| formula | symmetry | method | result |
|---|---|---|---|
| LiReO4 | Cmcm | r²SCAN+rVV10 | unit-cell volume 306.2 Å³; number of atoms in the cell 24 |
| monoclinic TaPtSe₄ | P2/m | rev-vdW-DF2 | unit-cell volume (Z = 1) 137.7 Å³ |
| monoclinic ordered Si₂.₅Ge₀.₅P₄ | Cc | r2SCAN meta-GGA | unit-cell volume 1160 Å³; number of atoms in the cell 56 |
| tetragonal CeRh₂Au | P4/mmm | r2SCAN meta-GGA | unit-cell volume 69.68 Å³; number of atoms in the cell 4 |